crystal & space group & method & absorption of a small sphere in water (400 to 700 nm) [μm²/μm³] & absorption of a small sphere in water (700 to 1350 nm) [μm²/μm³] \\
\hline
Ti5As2S & Pbam & r2SCAN meta-GGA & 17 & 4.6 \\
Ag$_{9}$LaZn$_{3}$ & C2/m & r2SCAN meta-GGA & 26 & 2.7 \\
TaVW$_{14}$ & Cmmm & r2SCAN meta-GGA & 11 & 4.5 \\
PdAgAu & I4mm & r2SCAN meta-GGA & 22 & 5.7 \\